First-principles data

1. TbFe2Al (P-3m1), (11-24) surface: r²SCAN surface energy per unit area 1.53 J/m²
2. Sc4Zn3Ge (R-3m, no. 166): r²SCAN E_f -0.51 eV atom⁻¹
3. Hf2MoCo (P4/mmm, no. 123): r²SCAN calculated band gap in the presence of spin-orbit coupling 0.00 eV
4. V4TiC5 (R-3m), +2% biaxial strain in the (0001) plane: PET-OMAD-S (machine-learned potential) strain energy 11.00 meV/atom, mean biaxial stress (tension positive) 9.759 GPa